DFT-r2SCAN gives Ag2CrZr2S6 in No. 13 a minimum Cr–S interatomic distance of 2.46 Å, a minimum Zr–S interatomic distance of 2.55 Å and a minimum Ag–S interatomic distance of 2.59 Å. MACE-MPA-0 (machine-learned potential) gives YbNbO4 in I41/amd a formation enthalpy of -2.66 eV atom⁻¹. DFT-r2SCAN gives Ir2GeSb in No. 26 a mean interband ε″ (800–2500 nm) of 9.9. DFT-HSE06 predicts that IrIn2SnBr in No. 123 has a calculated minimum vertical gap between the valence and conduction bands of 0.27 eV, a calculated band-gap energy (incl. SOC) of 0.36 eV and a calculated minimum direct band gap with spin-orbit coupling of 0.36 eV. r²SCAN+SOC predicts that Nb2MnB2 in No. 71 has a magnetic anisotropy energy density of 0.33 MJ/m³ and a magneto-crystalline anisotropy energy E_MCA of 0.12 meV per magnetic atom. r²SCAN+U predicts that a random alloy of GdV0.625Ga0.375O3 in Pnma has a mean V–O NN distance of 2.02 Å and a mean Ga–O NN distance of 2.00 Å. DFT-r2SCAN predicts that Ba2ZnGa4Al3 in No. 115 has a Drude plasma frequency of 3.89 eV, a r.m.s. Fermi speed of 6.85 ×10⁵ m/s, an interconnect figure of merit ρλ of 24.1 ×10⁻¹⁶ Ω m², a lowest plasma frequency ω_p of 2.83 eV, a maximum plasma energy ħω_p of 4.32 eV and a resistivity × MFP along the best axis of 20.5 ×10⁻¹⁶ Ω m². r²SCAN+SOC gives Ag3Sc3TiS8 in No. 166 (remark: The undoped crystal's own electrons and holes change the coefficient by 10 μV/K or more up to 10¹⁹ per cm³ at 900 K, and the second set's often at heavier doping and lower temperature too. Those values hang on the gap, and on giving electrons and holes the same relaxation time. r2SCAN usually makes a gap too narrow. HSE06 gives these bands a gap of 1.61 eV) an intrinsic Seebeck coefficient at 600 K with DOS scattering of 732 μV/K and an intrinsic Seebeck coefficient at 900 K with DOS scattering of 517 μV/K.